{"compound": "MgZnGeSe4", "space_group": "I-4", "method": "r2SCAN+rVV10", "formation energy [eV/atom]": -0.8}
{"compound": "Al3BN4", "space_group": "P-43m", "method": "PBEsol", "volume [Å³/atom]": 9}
{"compound": "SiC: 4H-SiC with 3 C, 1 P and 1 H added, and 1 Si removed, in charge state +1, structure b37409", "method": "PBEsol", "energy from the start [eV]": 1.88}
{"compound": "Fe2O3", "space_group": "C2/c", "method": "r2SCAN+U", "energy above competing phases [meV/atom]": 74}
{"compound": "wurtzite MgSe", "space_group": "P63mc", "method": "r2SCAN+rVV10", "mass of the electrons' large polaron [mₑ]": 0.243, "Fröhlich coupling α of the electrons": 0.71, "binding of the electrons' large polaron [meV]": 30.7, "Fröhlich coupling α of the holes": 1.68, "binding of the holes' large polaron [meV]": 73.6, "mean energy of the longitudinal polar phonons [meV]": 43}
{"compound": "AlB2-type HfB2", "space_group": "P6/mmm", "system": "at 5 GPa", "method": "PBEsol", "elastic constant C33 [GPa]": 505.5, "elastic constant C44 [GPa]": 292.4, "Poisson's ratio (Hill average)": 0.142, "longitudinal speed of sound in a polycrystal [km/s]": 7.436, "transverse speed of sound in a polycrystal [km/s]": 4.804, "elastic Debye temperature [K]": 739.1, "experimental value": "HfB2 (AlB2 type, P6/mmm) at ambient pressure: Poisson's ratio 0.12; HfB2 (P6/mmm) at ambient pressure: Debye temperature 550 K"}
{"compound": "Er2NiGa3", "space_group": "Cm", "method": "r2SCAN", "remark": "4f moments left out", "net magnetic moment [μB/atom]": 0.0}
{"compound": "Cs2PbO3", "space_group": "Cmcm", "method": "r2SCAN", "density [g/cm³]": 6.37, "energy above competing phases [meV/atom]": -59, "cohesive energy [eV/atom]": 3.47}
{"compound": "PtSbS", "space_group": "Pmn2_1", "method": "r2SCAN with spin-orbit coupling", "mean spin splitting at the Fermi level in r2SCAN [meV]": 81}
{"compound": "MgZrCu2", "space_group": "Fm-3m", "method": "r2SCAN", "width of the hyperbolic range of photon energy [eV]": 0.00, "chroma C*": 2, "lightness L*": 73, "redness a*": -2, "yellowness b*": 0.00, "least plasma energy over polarisations [eV]": 4.34}
{"compound": "LiCuNb2O6", "space_group": "R3", "method": "r2SCAN+rVV10", "computed band gap [eV]": 1.2}
{"compound": "ScSiTe3", "space_group": "R-3", "method": "G0W0 with spin-orbit coupling", "computed band gap [eV]": 1.4}
{"compound": "Ti5Re2Zn", "space_group": "P4/mmm", "method": "r2SCAN", "density [g/cm³]": 9.05, "energy above competing phases [meV/atom]": 57, "cohesive energy [eV/atom]": 5.28, "states at Fermi level [per eV per atom]": 0.83}
{"compound": "InAl2P3", "space_group": "Imm2", "system": "on the lattice of GaAl2P3", "method": "PBEsol+D3(BJ)", "computed band gap [eV]": 1.2}
{"compound": "Rb2SrGe4", "space_group": "R3m", "system": "temperature: 900, doping: 19", "method": "a relaxation time of 10 fs in r2SCAN with spin-orbit coupling", "peak power factor with electrons at 900 K for 10 fs [μW/(cm K²)]": 53.6, "peak power factor with holes at 900 K for 10 fs [μW/(cm K²)]": 48.8}
{"compound": "BiTcO4", "space_group": "Cmcm", "method": "r2SCAN", "largest atomic moment [μB]": 0.57, "magnetisation [T]": 0.00, "size of the spin polarisation at Fermi level [%]": 0.0, "lead of parallel spins over the best other order [meV per magnetic atom]": -25.1}